We ran r²SCAN on Sc₂Ir₂O₇ (Fd3̄m) and found that its unit cell volume (Z = 8) is 957.4 Å³.

We ran r²SCAN on LiSnSb2 (R-3m) and found that its unit-cell volume (hexagonal axes, Z = 3) is 320.8 Å³ and its volume per atom is 26.73 Å³.

When SnSiO₄ (P222₁) is calculated with MACE-MPA-0 (machine-learned potential), the cell volume (12 atoms) is 224.0 Å³ and the volume per atom is 18.66 Å³.

We ran r²SCAN on LuNi₂Sn₂ (P2₁/m) and found that its unit-cell volume is 186.8 Å³ and its number of formula units Z is 2.

We ran r²SCAN on Al₂AsSb (Fdd2) and found that its conventional cell volume is 832.1 Å³ and its number of atoms in the cell is 32.

When FePt₃ (P4/mmm) is calculated with PBEsol, the conventional cell volume is 57.17 Å³, the number of formula units Z is 1 and the volume per atom is 14.29 Å³.

When Tl4Ba3O5 (R3m) is calculated with r2SCAN+rVV10, the unit cell volume (hexagonal axes, Z = 3) is 778.7 Å³.

When TiV₂CN₂ (P3̄m1) is calculated with r2SCAN+SOC, the conventional cell volume (6 atoms) is 54.06 Å³.

We ran rev-vdW-DF2 on Au3InSb2 (I4/mmm) and found that its cell volume is 279.4 Å³ and its number of formula units Z is 2.

When Sc₂MnMoO₆ (R3) is calculated with r²SCAN, the volume of the conventional unit cell (hexagonal axes, 30 atoms) is 347.4 Å³ and the volume per atom is 11.58 Å³.

When Mg₃Y₃RhPd₂ (P6̄2m) is calculated with PBEsol, the unit cell volume (9 atoms) is 187.1 Å³ and the volume per atom is 20.79 Å³.

When CsSb (P212121) is calculated with r2SCAN+rVV10, the unit-cell volume (Z = 8) is 740.2 Å³.